Simulation summary

At the PBE+D3 level, barium gallium tin selenide (Ba4Ga4SnSe12) [P-42_1c] shows a volume of the conventional unit cell of 1201 Å³ and a number of formula units Z of 2. According to PBEsol, In3BN4 [P3m1] has a volume of the conventional unit cell of 105.2 Å³, a number of atoms in the cell of 8 and a volume per atom of 13.15 Å³.